- CuNi₇C₂ [P4/mmm]: LDA (remark: another spin order may be lower) net moment per formula unit 1.52 μB
- SrGeTeO₆ [P312]: r²SCAN+rVV10 net moment per formula unit 0.00 μB
- La10Sn3Sb3 [P-62m]: r2SCAN net moment per formula unit 6.42 μB
- μ-Mo₆Co₇: r2SCAN (remark: the magnetic order is undecided) net moment per formula unit 11.68 μB
- MgPdC [P3̄]: r2SCAN net moment per formula unit 0.00 μB
- MnZnSb [P2₁/m]: r²SCAN+rVV10 net moment per formula unit 0.00 μB
- Nd2RhGe3 [Pmm2]: r²SCAN+rVV10 (remark: 4f moments left out) net moment per formula unit 0.00 μB
- Ba2TbSbO6 [Fm-3m]: HSE06 (remark: 4f moments left out) net moment per formula unit 0.00 μB